Crystal & Space group & Method & Result \\
\hline
hexagonal LiZn$_{3}$ & P6$_{3}$/mmc & r2SCAN & unit cell volume 110.2 Å³; number of formula units Z 2; volume per atom 13.78 Å³ \\
hexagonal Ag$_{3}$Au$_{3}$Al$_{2}$ & P-62m & r2SCAN & unit cell volume (8 atoms) 135.0 Å³; volume per atom 16.88 Å³ \\
Cs₃UF₇ & Cm, monoclinic & r2SCAN+U & unit cell volume 525.8 Å³; number of atoms in the cell 22; volume per atom 23.90 Å³ \\
monoclinic NiCu$_{4}$Al$_{2}$ & Cm & PBEsol & unit cell volume 167.2 Å³; number of atoms in the cell 14 \\
rhombohedral LaFCl$_{2}$ & R3m & r2SCAN+D3(BJ) & unit cell volume (hexagonal axes, 12 atoms) 288.0 Å³ \\
tetragonal Pd$_{3}$CuIn$_{2}$ & P4/mmm & MACE-MPA-0 (machine-learned potential) & unit cell volume (Z = 1) 98.85 Å³ \\
rhombohedral Hf$_{2}$Zr$_{2}$C$_{3}$P & R-3m & PET-MAD-S 1.6 (machine-learned potential) & unit cell volume (hexagonal axes) 338.4 Å³; number of formula units Z 3; volume per atom 14.10 Å³ \\
monoclinic ScNbN$_{2}$Br$_{2}$ & P2/c & r2SCAN+rVV10 & unit cell volume (12 atoms) 242.0 Å³ \\
orthorhombic SrCaSnO$_{4}$ & Pmc2$_{1}$ & r2SCAN & unit cell volume 194.9 Å³; number of atoms in the cell 14 \\
SrCaSSe & R3m & r2SCAN & unit cell volume (hexagonal axes) 322.0 Å³; number of formula units Z 3; volume per atom 26.83 Å³ \\
monoclinic Na$_{2}$Ga$_{2}$SeTe$_{3}$ & C2 & PBEsol & unit cell volume 497.2 Å³; number of formula units Z 2; volume per atom 31.08 Å³ \\
orthorhombic indium telluride chloride & Pnma & HSE06+D3 & unit cell volume 377.6 Å³; number of atoms in the cell 12 \\
tetragonal Pt$_{5}$ZnSe & P4/mmm & HSE06 & unit cell volume (Z = 1) 110.5 Å³; volume per atom 15.78 Å³ \\
orthorhombic GePtO$_{4}$ & Cmmm & PBEsol & unit cell volume 121.3 Å³; number of formula units Z 2 \\
orthorhombic KPuTeCl$_{2}$ & Cmcm & r2SCAN+rVV10 & unit cell volume (20 atoms) 650.4 Å³; volume per atom 32.52 Å³ \\
Au3TaS3Te & R3m & r2SCAN & unit cell volume (hexagonal axes) 647.3 Å³; number of atoms in the cell 24; volume per atom 26.97 Å³ \\
tetragonal Co$_{2}$Pd & P4/mmm & MACE-MPA-0 (machine-learned potential) & unit cell volume (Z = 1) 48.71 Å³ \\
monoclinic LaMg$_{3}$Ni & P2$_{1}$/m & r2SCAN & unit cell volume (10 atoms) 226.9 Å³ \\
rock salt scandium monocarbide & - & r2SCAN & unit cell volume 102.4 Å³; number of atoms in the cell 8; volume per atom 12.80 Å³ \\
hexagonal LuCo$_{3}$B$_{2}$ & P6/mmm & MACE-MPA-0 (machine-learned potential) & unit cell volume (Z = 1) 63.62 Å³ \\
rock salt scandium monosulphide & - & r2SCAN & unit cell volume 141.4 Å³; number of formula units Z 4; volume per atom 17.68 Å³ \\
hexagonal CaPt$_{5}$ & P6/mmm & PW91 & unit cell volume 111.1 Å³; number of formula units Z 1; volume per atom 18.52 Å³ \\
monoclinic Li$_{3}$LaSm$_{2}$Se$_{6}$ & C2/m & r2SCAN & unit cell volume 596.9 Å³; number of formula units Z 2; volume per atom 24.87 Å³ \\
monoclinic ScZr$_{4}$Ti & C2/c & r2SCAN & unit cell volume (Z = 4) 541.4 Å³; volume per atom 22.56 Å³ \\
KNaGe2As2 & P3m1 & PBEsol & unit cell volume (6 atoms) 149.9 Å³ \\
monoclinic CaSc$_{2}$S$_{4}$ & P2$_{1}$/m & r2SCAN & unit cell volume 320.3 Å³; number of atoms in the cell 14; volume per atom 22.88 Å³ \\
trigonal Pb$_{3}$SnHg$_{2}$Te$_{6}$ & P3m1 & PET-OMat-S (machine-learned potential) & unit cell volume (Z = 1) 394.0 Å³ \\
Ga2GeO5 & Cmcm & r2SCAN & unit cell volume (32 atoms) 344.4 Å³ \\
CuGe2Bi3 & Imm2 & vdW-DF2 & unit cell volume 426.2 Å³; number of atoms in the cell 12 \\
Si7GeC3Sn3 & Cm & PET-MAD-S 1.6 (machine-learned potential) & unit cell volume 506.5 Å³; number of formula units Z 2; volume per atom 18.09 Å³ \\
rhombohedral Mg$_{6}$ZnS$_{7}$ & R-3m & PBEsol & unit cell volume (hexagonal axes, Z = 3) 719.6 Å³ \\
hexagonal CsYS$_{2}$ & P6$_{3}$/mmc & AM05 & unit cell volume (8 atoms) 227.0 Å³ \\